MGGAC predicts that NaLiS [No. 216] (remark: doubtful) has a m_e* of 0.41 m₀.
r²SCAN+rVV10 predicts that amorphous Zn69Ga22In9 oxide (remark: a learned potential made the glass) has a harmonic specific heat at 500 K of 0.548 J/(g K) and a harmonic specific heat at 600 K of 0.563 J/(g K).
r2SCAN predicts that K2NdIO6 [No. 225] (remark: 4f levels left out) has an energy above the hull (EAH) of 0.0 meV atom⁻¹, a ρ_calc of 4.97 g/cm3 and a ΔH_f (incl. SOC) of -1.825 eV atom⁻¹.
r2SCAN gives Cu2Al2SeS3 [C2] a bulk modulus divided by modulus of rigidity of 2.30, a v_l of 5.85 km/s, a speed of sound (transverse waves) of 3.07 km/s, a mean sound velocity v_m of 3.43 km/s, a θ_Debye of 382 K and a κ_min of 0.93 W m-1 K-1.
When CdBr2 (R-3m) is measured, the refractive index is 2.027 (at 589 nm, middle principal value). HSE06 gives CdCl2-type CdBr2 an electronic dielectric constant of 3.77, a refractive index of 1.94, a double refraction of 0.154, a normal-incidence reflectivity from ε_∞ of 0.102 and an electronic dipole polarizability of 9.89 Å³ per formula unit.
HSE06 + spin-orbit coupling predicts that holes in Si5O(PO4)6 [No. 148] (remark: The holes are so heavy that they may hop rather than move in bands, which the calculation assumes) has a Seebeck coefficient (1e+18 cm⁻³ doping, 900 K) of 805 μV/K, a Seebeck coefficient (1e+19 cm⁻³ doping, 900 K) of 606 μV/K, a Seebeck coefficient (1e+20 cm⁻³ doping, 900 K) of 408 μV/K and a Seebeck coefficient (1e+21 cm⁻³ doping, 900 K) of 207 μV/K.
r²SCAN+rVV10 gives TiNbS4 [No. 10] a B_0 of 44 GPa.
r²SCAN+rVV10 predicts that Bi2MgHfO8 [No. 44] has a B_0 of 159 GPa.
r²SCAN+U predicts that Rb3CeU2O9 [No. 156] has an energy above the hull (EAH) of 33 meV atom⁻¹ and a ρ_calc of 6.83 g/cm3.
PBEsol+U gives SrCoO6Cl [No. 149] a lowest optical phonon frequency at Γ (imaginary shown as negative) of 130.1 cm^-1.
HSE06 predicts that Zr2Pt2GaBi [No. 122] ((110) biaxial strain, ε = +1%) has an atomic volume of 21.4 Å³ per atom.
rVV10 gives HfPt2Se3Te3 [P3m1] a lowest optical phonon frequency at Γ (imaginary shown as negative) of 21.97 cm^-1.
r2SCAN gives MgZn2O3 [No. 9] a lattice dilation term of the bandgap temperature coefficient at 300 K of -0.03 meV/K, a band gap shift due to zero-point lattice expansion of -19 meV and a ΔE_g(300 K) from thermal expansion (incl. zero-point) of -20 meV.
PBEsol predicts that GaInSSe [R3m] has an elastic tensor component C44 of 23.50 GPa, an isotropic Poisson ratio (VRH) of 0.305, a longitudinal wave velocity of the polycrystalline aggregate of 3.811 km/s, a transverse sound velocity v_t of the polycrystalline aggregate of 2.019 km/s and a Debye temperature Θ_D from the average sound velocity of 242.5 K.
r²SCAN+rVV10 gives Fddd RuAl2(111) on R-3m AgInO2(01-12) an interfacial work of separation of 2.10 J m⁻², a minimum distance across the interface d_min of 1.77 Å and an interfacial dipole shift of -0.42 eV.
HSE06 predicts that TlAgBi2SnSe5 [No. 160] has a calculated lowest direct bandgap of 0.34 eV.